First-principles data

Calculations on LaRu2Al3 (Cmcm) with r2SCAN meta-GGA yield a plasma frequency ω_p of 3.30 eV, an RMS Fermi velocity of 3.48 ×10⁵ m/s, a bulk resistivity × electron mean free path of 17.0 ×10⁻¹⁶ Ω m², a minimum plasma energy ħω_p of 3.09 eV, a ħω_p (max) of 3.68 eV and a ρ × λ (best axis) of 14.0 ×10⁻¹⁶ Ω m².
With Eliashberg theory (on r²SCAN's linear response, with PBEsol's spin-orbit correction), we obtain for SnSb3 (R-3m) a Sommerfeld constant from r2SCAN with any spin-orbit coupling correction included of 4.18 mJ/(mol K²), a superconducting transition temperature from anisotropic Eliashberg theory in r2SCAN, including any correction for spin-orbit coupling of 0.3 K, a λ of 0.42, a T_c (iso. Eliashberg, r2SCAN, incl. any SOC correction) of 0.2 K, a clean-limit London penetration depth (r2SCAN, with any spin-orbit correction) of 65 nm and a clean-limit coherence length (r2SCAN, with any SOC correction) of 3126 nm.
With r2SCAN meta-GGA, we obtain for K3PrPm2O6 (C2/m) a conduction-band effective mass of 0.71 m_e.
With r2SCAN meta-GGA, we obtain for Cu6Zn8Ga (R-3) an enthalpy of formation of -0.06 eV per atom.
Calculations on RuPt5 (Cmmm) (on the lattice of RuIr5) with r2SCAN meta-GGA yield a density of electronic states g(E) within roughly 0.2 eV on either side of the Fermi level of 1.360 states/eV per atom.
With BEEF-vdW, with its ensemble's spread, we obtain for HoAu2 (I4/mmm) an enthalpy of formation of -0.86 eV per atom.
Calculations on La2YGa (Cmcm) with r2SCAN meta-GGA yield a mean Bader atomic volume of lanthanum of 32.1 Å³, a mean Bader atomic volume of yttrium of 29.6 Å³ and a mean Bader atomic volume of gallium of 34.9 Å³.
Calculations on SrZn2SnGe (I4mm) with r2SCAN meta-GGA yield an unscreened free-electron (Drude) plasma energy of 3.74 eV, a smallest principal Drude plasma energy ħω_p of 2.89 eV, an energy of the lowest plasmon mode of 12.92 eV, a solar absorptance α_s (opaque) of 46 %, a luminous transmittance of a 10 nm thick film of 18 % and a width of the energy range where the principal components of Re ε differ in sign of 0.00 eV.
Calculations on NbVO4 (P2/c) with r²SCAN+U yield a valence-band separation E_v1 − E_v2 within the VBM spin channel of 0.00 eV.
With SOGGA11, we obtain for ordered VGe0.5Sn0.5 (Pmm2) a density of electronic states g(E) within roughly 0.2 eV on either side of the Fermi level of 0.885 states/eV per atom.
With HSE06 hybrid DFT, we obtain for ordered Mg0.25Hg0.25Zn0.5S (R3m) ((0001) in-plane biaxial strain of +2.4%) a volume per atom of 22.8 Å^3/atom.
With r2SCAN meta-GGA, we obtain for LiErO2 (P21/c) a F_vib(50 K) of 62 meV per atom, a F_vib(100 K) of 60 meV per atom, a F_vib(200 K) of 51 meV per atom, a F_vib(298 K) of 34 meV per atom, a F_vib(600 K) of -55 meV per atom and a F_vib(1000 K) of -230 meV per atom.
Calculations on CaMg2Au4 (I4/mmm) with r2SCAN meta-GGA yield a plasma frequency ω_p of 5.44 eV, an RMS Fermi velocity of 8.76 ×10⁵ m/s, a bulk resistivity × electron mean free path of 16.6 ×10⁻¹⁶ Ω m², a minimum plasma energy ħω_p of 5.14 eV, a ħω_p (max) of 5.59 eV and a ρ × λ (best axis) of 15.7 ×10⁻¹⁶ Ω m².
Calculations on SnSe(010) (Cmcm) on a 6H SiC(10-10) substrate with r²SCAN+rVV10 with HSE06 band edges yield a valence band lineup (SnSe measured from SiC) of 0.819 eV and a conduction band lineup (SnSe measured from SiC) of -1.61 eV.
Calculations on BaFe2Se3 (Pmc21) with r²SCAN+rVV10 and PBEsol+U (remark: signs depend on the cell's orientation) yield a piezoelectric matrix element e15 (stress-charge form) of -0.12 C/m², a piezoelectric matrix element e24 (stress-charge form) of -0.11 C/m², a piezoelectric matrix element e31 (stress-charge form) of 0.05 C/m², a piezoelectric matrix element e32 (stress-charge form) of -0.06 C/m² and a piezoelectric matrix element e33 (stress-charge form) of -0.27 C/m².
With r2SCAN meta-GGA, we obtain for LiIrIn2 (Fm-3m) a DOS at the Fermi level of 0.35 per eV per atom.